DFT results

## AgZnInTe3 (space group C222), temperature: 900, bands: hse06, carriers: electrons, doping: 19
r²SCAN's bands fitted to HSE06's (with spin-orbit coupling) results
Eg of the adopted band structure in HSE06 with spin-orbit interaction: 0.75 eV

## KAlSn5 (space group P1), temperature: 900, bands: hse06, carriers: holes, doping: 19
r²SCAN's bands fitted to HSE06's (with spin-orbit coupling) results
Eg of the adopted band structure in HSE06 with spin-orbit interaction: 0.76 eV